Calculated properties

orthorhombic Ba3AlP3 in Cmce, No. 64, temperature: 600 K by r2SCAN+rVV10 → κL along a 0.81 W m-1 K-1, b-direction phonon thermal conductivity kph 0.83 W m-1 K-1, lattice thermal conductivity κl in the c direction 0.89 W m-1 K-1
hexagonal Gd3ZnAlS7 in P63, No. 173, temperature: 600 K by r²SCAN → κL along a 0.71 W m-1 K-1, b-direction phonon thermal conductivity kph 0.71 W m-1 K-1, lattice thermal conductivity κl in the c direction 1.1 W m-1 K-1
rhombohedral Cu3TeS3Cl in R3m, No. 160, temperature: 300 K by r²SCAN → κL along a 1.6 W m-1 K-1, b-direction phonon thermal conductivity kph 1.6 W m-1 K-1, lattice thermal conductivity κl in the c direction 1.1 W m-1 K-1
monoclinic AgCr3O8 in C2/m, No. 12, temperature: 300 K by r2SCAN+U → lattice thermal conductivity (kL) 2.7 W m-1 K-1, lattice thermal conductivity κ_pure of isotopically pure material 2.7 W m-1 K-1, polycrystalline lattice thermal conductivity (100 nm grain size) 2.3 W m-1 K-1, lattice thermal diffusivity (D_lat) 1.2 mm²/s, CV per unit volume 2.27 MJ/(m³ K), heat-capacity-weighted mean anharmonic linewidth relative to frequency (%) 2.7
rhombohedral Sc3AlO6 in R-3, No. 148, temperature: 300 K by r²SCAN → lattice thermal conductivity (kL) 18 W m-1 K-1, lattice thermal conductivity κ_pure of isotopically pure material 18 W m-1 K-1, polycrystalline lattice thermal conductivity (100 nm grain size) 10 W m-1 K-1, lattice thermal diffusivity (D_lat) 6.4 mm²/s, CV per unit volume 2.74 MJ/(m³ K), heat-capacity-weighted mean anharmonic linewidth relative to frequency (%) 1.1
rhombohedral NiGaV3Se8 in R3m, No. 160, temperature: 300 K by r²SCAN → lattice thermal conductivity (kL) 2.7 W m-1 K-1, lattice thermal conductivity κ_pure of isotopically pure material 2.7 W m-1 K-1, polycrystalline lattice thermal conductivity (100 nm grain size) 1.7 W m-1 K-1, lattice thermal diffusivity (D_lat) 1.5 mm²/s, CV per unit volume 1.87 MJ/(m³ K), heat-capacity-weighted mean anharmonic linewidth relative to frequency (%) 2.2
Fe2TeO6 in P42/mnm, at 300 K by r2SCAN+U → κL along a 18 W m-1 K-1, b-direction phonon thermal conductivity kph 18 W m-1 K-1, lattice thermal conductivity κl in the c direction 20 W m-1 K-1
monoclinic Bi2AsS2 in C2/m, No. 12, temperature: 300 K by r2SCAN+rVV10 → lattice thermal conductivity (kL) 2.0 W m-1 K-1, lattice thermal conductivity κ_pure of isotopically pure material 2.0 W m-1 K-1, polycrystalline lattice thermal conductivity (100 nm grain size) 1.4 W m-1 K-1, lattice thermal diffusivity (D_lat) 1.3 mm²/s, CV per unit volume 1.53 MJ/(m³ K), heat-capacity-weighted mean anharmonic linewidth relative to frequency (%) 3.2